Simulation summary

Crystal	Space group	Functional	Offset of the lowest direct gap above the band gap calculated with DD-RSH-CAM [eV]
monoclinic Cs2UO2(NO3)4	P21/c	DD-RSH-CAM with spin-orbit coupling	0.00